Computed values

Crystal	Space group	Functional	Result
BaCo2SnN2	P1	r2SCAN meta-GGA	unit cell volume 328.1 Å³; number of atoms in the cell 18
PdRuSb4Th2	P-4m2, no. 115	DFT (PBEsol)	cell volume V (8 atoms) 187.8 Å³